- AlZr4S8 [F-43m]: r²SCAN E_hull 42 meV/atom, cohesive energy of the solid 5.54 eV/atom, electronic density of states at the Fermi level N(EF) 0.33 per eV per atom, bare electronic specific heat coefficient γ 10.0 mJ/(mol K²), density 3.82 g/cc
- ScInGe [Cmcm]: r²SCAN E_hull 133 meV/atom, cohesive energy of the solid 3.90 eV/atom, electronic density of states at the Fermi level N(EF) 0.33 per eV per atom, bare electronic specific heat coefficient γ 2.31 mJ/(mol K²), density 6.18 g/cc